Simulation summary

We ran r²SCAN on amorphous SiO2/HfO2 with an oxide layer of 75% P and 25% Nb (remark: a learned potential made the glass) and found that its Δt (thickness added to the stack) is 3.74 angstrom and its formation energy per cation from the crystalline oxide is -0.552 eV.
When Ni3Ir in Pm-3m is calculated with r²SCAN, the E_form is 0.04 eV/atom.
When Ba2Pd3Sn5 in Ibam is calculated with r²SCAN, the shortest Pd–Sn distance is 2.72 angstrom and the shortest Ba–Sn distance is 3.41 angstrom.
We ran r²SCAN on Ba4Sc3O10 in I4/mmm and found that its compression modulus is 111 GPa.
We ran r²SCAN on Co2NiCuN in P4/mmm and found that its width of the hyperbolic region is 0.00 eV and its interband ε2 averaged over 800–2500 nm is 25.
We ran PET-MAD-S 1.6 (machine-learned potential) on ScAl3N4 in P3m1 (-1% biaxial strain in the (0001) plane) and found that its E_strain is 2.589 meV per atom and its mean in-plane normal stress in the tension-positive convention is -3.728 GPa.
We ran r²SCAN on the (001) surface of Li2Rh2H3 in Cmmm and found that its E_surf is 1.19 J/m2.
When Ni3PdSi4 in P21/m (at 600 K) is calculated with r²SCAN (remark: metallic, and in good metals electrons carry most of the heat; by r2SCAN, their part is 52 W/(m K) at 300 K; the lattice part leaves out scattering by electrons, so may be too high), the lattice heat conductivity is 3.1 W/mK, the kL (no isotope scattering) is 3.1 W/mK, the lattice thermal conductivity κL for 100 nm grains is 2.4 W/mK, the lattice thermal diffusivity αL is 0.97 mm²/s, the CV/V is 3.17 MJ/(m³ K) and the heat-capacity-weighted anharmonic linewidth (% of frequency) is 3.1.